Simulation summary

1. Au3Si (Pmmn): r²SCAN Au 5d PDOS at EF (states/eV/Au atom) 0.082, Si 3p PDOS at EF (states/eV/Si atom) 0.35
2. GaCuCoTi (No. 216): r²SCAN Ti 3d PDOS at EF (states/eV/Ti atom) 0.74, Co 3d PDOS at EF (states/eV/Co atom) 0.38, Cu 3d PDOS at EF (states/eV/Cu atom) 0.17, Ga 4s PDOS at EF (states/eV/Ga atom) 0.010, Ga 4p PDOS at EF (states/eV/Ga atom) 0.14
3. TiCuAuAl (F-43m): r²SCAN Ti 3d PDOS at EF (states/eV/Ti atom) 1.19, Cu 3d PDOS at EF (states/eV/Cu atom) 0.054, Au 5d PDOS at EF (states/eV/Au atom) 0.13, Al 3p PDOS at EF (states/eV/Al atom) 0.20
4. FrAu (Cmcm): r²SCAN Au 5d PDOS at EF (states/eV/Au atom) 0.001
5. Zn4AuMn (No. 191): r²SCAN Mn 3d PDOS at EF (states/eV/Mn atom) 0.44, Au 5d PDOS at EF (states/eV/Au atom) 0.074, Zn 3d PDOS at EF (states/eV/Zn atom) 0.005
6. InZnAg2Ba (No. 44): r²SCAN Ba 5d PDOS at EF (states/eV/Ba atom) 0.55, Ag 4d PDOS at EF (states/eV/Ag atom) 0.048, Zn 3d PDOS at EF (states/eV/Zn atom) 0.008, In 5s PDOS at EF (states/eV/In atom) 0.052, In 5p PDOS at EF (states/eV/In atom) 0.99
7. Y4GeS3 (No. 139): r²SCAN Y 4d PDOS at EF (states/eV/Y atom) 0.49, Ge 4s PDOS at EF (states/eV/Ge atom) 0.003, Ge 4p PDOS at EF (states/eV/Ge atom) 0.16, S 3p PDOS at EF (states/eV/S atom) 0.058
8. SnGa5In8 (No. 82): r²SCAN In 5s PDOS at EF (states/eV/In atom) 0.12, In 5p PDOS at EF (states/eV/In atom) 0.25, Ga 4s PDOS at EF (states/eV/Ga atom) 0.076, Ga 4p PDOS at EF (states/eV/Ga atom) 0.37, Sn 5s PDOS at EF (states/eV/Sn atom) 0.064, Sn 5p PDOS at EF (states/eV/Sn atom) 0.48
9. Sn2Ga4In (No. 15): r²SCAN In 5s PDOS at EF (states/eV/In atom) 0.092, In 5p PDOS at EF (states/eV/In atom) 0.22, Ga 4s PDOS at EF (states/eV/Ga atom) 0.031, Ga 4p PDOS at EF (states/eV/Ga atom) 0.22, Sn 5s PDOS at EF (states/eV/Sn atom) 0.037, Sn 5p PDOS at EF (states/eV/Sn atom) 0.26
10. SnAl3RuNi4La6 (No. 187): r²SCAN La 5d PDOS at EF (states/eV/La atom) 0.90, La 4f PDOS at EF (states/eV/La atom) 0.091, Ni 3d PDOS at EF (states/eV/Ni atom) 0.63, Ru 4d PDOS at EF (states/eV/Ru atom) 0.65, Al 3p PDOS at EF (states/eV/Al atom) 0.61, Sn 5s PDOS at EF (states/eV/Sn atom) 0.008
11. Cu6Pt5Ni (No. 71): r²SCAN Ni 3d PDOS at EF (states/eV/Ni atom) 1.71, Pt 5d PDOS at EF (states/eV/Pt atom) 0.53, Cu 3d PDOS at EF (states/eV/Cu atom) 0.29
12. Ba2Pd6GeBi (C2/m): r²SCAN Ba 5d PDOS at EF (states/eV/Ba atom) 0.24, Pd 4d PDOS at EF (states/eV/Pd atom) 0.27, Ge 4s PDOS at EF (states/eV/Ge atom) 0.025, Ge 4p PDOS at EF (states/eV/Ge atom) 0.59, Bi 6s PDOS at EF (states/eV/Bi atom) 0.040, Bi 6p PDOS at EF (states/eV/Bi atom) 0.69
13. AlNbRu2 (No. 123): r²SCAN Ru 4d PDOS at EF (states/eV/Ru atom) 0.21, Nb 4d PDOS at EF (states/eV/Nb atom) 0.53, Al 3p PDOS at EF (states/eV/Al atom) 0.036
14. Al4Pd4Ca3 (No. 71): r²SCAN Ca 3d PDOS at EF (states/eV/Ca atom) 0.29, Pd 4d PDOS at EF (states/eV/Pd atom) 0.16, Al 3p PDOS at EF (states/eV/Al atom) 0.53
15. Al2GaAu4Y (No. 166): r²SCAN Y 4d PDOS at EF (states/eV/Y atom) 0.49, Au 5d PDOS at EF (states/eV/Au atom) 0.067, Ga 4s PDOS at EF (states/eV/Ga atom) 0.061, Ga 4p PDOS at EF (states/eV/Ga atom) 0.30, Al 3p PDOS at EF (states/eV/Al atom) 0.36
16. CoY2 (No. 12): r²SCAN Y 4d PDOS at EF (states/eV/Y atom) 0.66, Co 3d PDOS at EF (states/eV/Co atom) 0.20
17. AlAgBa2 (No. 11): r²SCAN Ba 5d PDOS at EF (states/eV/Ba atom) 0.56, Ag 4d PDOS at EF (states/eV/Ag atom) 0.028, Al 3p PDOS at EF (states/eV/Al atom) 0.52
18. AlAg2La5 (No. 140): r²SCAN La 5d PDOS at EF (states/eV/La atom) 1.18, La 4f PDOS at EF (states/eV/La atom) 0.12, Ag 4d PDOS at EF (states/eV/Ag atom) 0.071, Al 3p PDOS at EF (states/eV/Al atom) 0.58
19. YSc2Ag6 (C2/m): r²SCAN Y 4d PDOS at EF (states/eV/Y atom) 0.58, Sc 3d PDOS at EF (states/eV/Sc atom) 0.94, Ag 4d PDOS at EF (states/eV/Ag atom) 0.037
20. NiZr3P2 (No. 62): r²SCAN Zr 4d PDOS at EF (states/eV/Zr atom) 0.78, Ni 3d PDOS at EF (states/eV/Ni atom) 0.54, P 3p PDOS at EF (states/eV/P atom) 0.084
21. MgLa6Te8 (No. 225): r2SCAN+rVV10 La 5d PDOS at EF (states/eV/La atom) 0.62, La 4f PDOS at EF (states/eV/La atom) 0.13, Te 5s PDOS at EF (states/eV/Te atom) 0.002, Te 5p PDOS at EF (states/eV/Te atom) 0.040
22. BiLa4SeS2 (No. 10): r2SCAN+rVV10 La 5d PDOS at EF (states/eV/La atom) 0.64, La 4f PDOS at EF (states/eV/La atom) 0.14, Bi 6s PDOS at EF (states/eV/Bi atom) 0.002, Bi 6p PDOS at EF (states/eV/Bi atom) 0.15, Se 4p PDOS at EF (states/eV/Se atom) 0.054, S 3p PDOS at EF (states/eV/S atom) 0.043
23. NaRh6Si4 (P-6m2): r²SCAN Rh 4d PDOS at EF (states/eV/Rh atom) 0.47, Si 3p PDOS at EF (states/eV/Si atom) 0.099
24. CaY2CBi (No. 123): r²SCAN Ca 3d PDOS at EF (states/eV/Ca atom) 0.29, Y 4d PDOS at EF (states/eV/Y atom) 0.74, C 2p PDOS at EF (states/eV/C atom) 0.082, Bi 6s PDOS at EF (states/eV/Bi atom) 0.030, Bi 6p PDOS at EF (states/eV/Bi atom) 0.050